Simulation summary

According to r²SCAN+rVV10, Sr3P2 in I-42d (at 300 K) has a frequency below which phonons contribute 50% of κ$_L$ of 34 cm-1 and a frequency below which phonons contribute 90% of κ$_L$ of 68 cm-1. At the DFT-r2SCAN level, CaTi2O5 in Pmmn (at 600 K) shows a frequency below which phonons contribute 50% of κ$_L$ of 111 cm-1 and a frequency below which phonons contribute 90% of κ$_L$ of 641 cm-1. At the DFT-r2SCAN level, AsBeLi in #129 (300 K) shows a frequency below which phonons contribute 50% of κ$_L$ of 88 cm-1 and a frequency below which phonons contribute 90% of κ$_L$ of 162 cm-1. According to DFT-r2SCAN, In$_2$O$_9$Sc$_4$ in #165 (600 K) has a frequency below which phonons contribute 50% of κ$_L$ of 73 cm-1 and a frequency below which phonons contribute 90% of κ$_L$ of 167 cm-1. At the r²SCAN+rVV10 level, CaS$_8$SrY$_4$ in #160 (300 K) shows a frequency below which phonons contribute 50% of κ$_L$ of 39 cm-1 and a frequency below which phonons contribute 90% of κ$_L$ of 111 cm-1. At the DFT-r2SCAN level, D019 Ni$_3$Sn (300 K) shows a frequency below which phonons contribute 50% of κ$_L$ of 87 cm-1 and a frequency below which phonons contribute 90% of κ$_L$ of 196 cm-1. At the r²SCAN+rVV10 level, GdRbSe$_2$ in #166 (600 K) shows a frequency below which phonons contribute 50% of κ$_L$ of 52 cm-1 and a frequency below which phonons contribute 90% of κ$_L$ of 104 cm-1. At the DFT-r2SCAN level, Ca$_3$CrN$_3$ in #63 (600 K) shows a frequency below which phonons contribute 50% of κ$_L$ of 75 cm-1 and a frequency below which phonons contribute 90% of κ$_L$ of 217 cm-1. According to DFT-r2SCAN, orthorhombic NiGe in Pnma (at 600 K) has a frequency below which phonons contribute 50% of κ$_L$ of 77 cm-1 and a frequency below which phonons contribute 90% of κ$_L$ of 175 cm-1. At the r²SCAN+U level, FeAs2O6 in C2/m (at 300 K) shows a frequency below which phonons contribute 50% of κ$_L$ of 101 cm-1 and a frequency below which phonons contribute 90% of κ$_L$ of 288 cm-1. At the r²SCAN+rVV10 level, graphite (C) in #194 (600 K) shows a frequency below which phonons contribute 50% of κ$_L$ of 365 cm-1 and a frequency below which phonons contribute 90% of κ$_L$ of 757 cm-1. According to DFT-r2SCAN, O$_{12}$PtSc$_6$ in #148 (300 K) has a frequency below which phonons contribute 50% of κ$_L$ of 64 cm-1 and a frequency below which phonons contribute 90% of κ$_L$ of 239 cm-1. At the DFT-r2SCAN level, YScO2Te in P21/m (at 300 K) shows a frequency below which phonons contribute 50% of κ$_L$ of 57 cm-1 and a frequency below which phonons contribute 90% of κ$_L$ of 205 cm-1. According to r²SCAN+U, NiSeO3·2H2O in P21/c (at 300 K) has a frequency below which phonons contribute 50% of κ$_L$ of 56 cm-1 and a frequency below which phonons contribute 90% of κ$_L$ of 119 cm-1. According to DFT-r2SCAN, cubic Ge$_2$Lu$_2$O$_7$ (300 K) has a frequency below which phonons contribute 50% of κ$_L$ of 65 cm-1 and a frequency below which phonons contribute 90% of κ$_L$ of 242 cm-1. At the DFT-r2SCAN level, Ca$_4$GeP$_4$ in #137 (600 K) shows a frequency below which phonons contribute 50% of κ$_L$ of 49 cm-1 and a frequency below which phonons contribute 90% of κ$_L$ of 147 cm-1. At the DFT-r2SCAN level, CuS$_2$Y in #156 (300 K) shows a frequency below which phonons contribute 50% of κ$_L$ of 42 cm-1 and a frequency below which phonons contribute 90% of κ$_L$ of 122 cm-1. According to r²SCAN+rVV10, SeSn in #87 (300 K) has a frequency below which phonons contribute 50% of κ$_L$ of 26 cm-1 and a frequency below which phonons contribute 90% of κ$_L$ of 75 cm-1. According to DFT-r2SCAN, KNaO$_5$Si$_2$ in #14 (300 K) has a frequency below which phonons contribute 50% of κ$_L$ of 65 cm-1 and a frequency below which phonons contribute 90% of κ$_L$ of 584 cm-1. At the DFT-r2SCAN level, KO$_3$Pd$_2$ in #166 (300 K) shows a frequency below which phonons contribute 50% of κ$_L$ of 71 cm-1 and a frequency below which phonons contribute 90% of κ$_L$ of 245 cm-1. According to DFT-r2SCAN, PbZr3O8 in I-42m (at 300 K) has a frequency below which phonons contribute 50% of κ$_L$ of 132 cm-1 and a frequency below which phonons contribute 90% of κ$_L$ of 428 cm-1. At the DFT-r2SCAN level, La$_2$MoO$_8$Si in #14 (600 K) shows a frequency below which phonons contribute 50% of κ$_L$ of 55 cm-1 and a frequency below which phonons contribute 90% of κ$_L$ of 366 cm-1. According to DFT-r2SCAN, Be$_2$K$_2$Na$_4$O$_5$ in #136 (300 K) has a frequency below which phonons contribute 50% of κ$_L$ of 54 cm-1 and a frequency below which phonons contribute 90% of κ$_L$ of 188 cm-1. At the DFT-r2SCAN level, olivine-type GeNaO$_4$Tb (300 K) shows a frequency below which phonons contribute 50% of κ$_L$ of 52 cm-1 and a frequency below which phonons contribute 90% of κ$_L$ of 130 cm-1. At the DFT-r2SCAN level, smithsonite (CO$_3$Zn) in #167 (600 K) shows a frequency below which phonons contribute 50% of κ$_L$ of 97 cm-1 and a frequency below which phonons contribute 90% of κ$_L$ of 306 cm-1. At the DFT-r2SCAN level, Cu2Al2SeS3 in C2 (at 300 K) shows a frequency below which phonons contribute 50% of κ$_L$ of 35 cm-1 and a frequency below which phonons contribute 90% of κ$_L$ of 64 cm-1. According to r²SCAN+U, Mn2V3O8 in C2/m (at 600 K) has a frequency below which phonons contribute 50% of κ$_L$ of 69 cm-1 and a frequency below which phonons contribute 90% of κ$_L$ of 254 cm-1. At the r²SCAN+rVV10 level, BaAg2SnSe2S2 in C2 (at 300 K) shows a frequency below which phonons contribute 50% of κ$_L$ of 25 cm-1 and a frequency below which phonons contribute 90% of κ$_L$ of 101 cm-1. According to r²SCAN+rVV10, BaSr$_3$Te$_4$ in #221 (300 K) has a frequency below which phonons contribute 50% of κ$_L$ of 51 cm-1 and a frequency below which phonons contribute 90% of κ$_L$ of 84 cm-1. According to r²SCAN+rVV10, BrIRh$_2$Te$_2$ in #8 (300 K) has a frequency below which phonons contribute 50% of κ$_L$ of 46 cm-1 and a frequency below which phonons contribute 90% of κ$_L$ of 78 cm-1. At the DFT-r2SCAN level, LaO$_{12}$Y$_7$ in #15 (300 K) shows a frequency below which phonons contribute 50% of κ$_L$ of 53 cm-1 and a frequency below which phonons contribute 90% of κ$_L$ of 147 cm-1. At the DFT-r2SCAN level, DyLiO$_2$ in #62 (300 K) shows a frequency below which phonons contribute 50% of κ$_L$ of 53 cm-1 and a frequency below which phonons contribute 90% of κ$_L$ of 157 cm-1.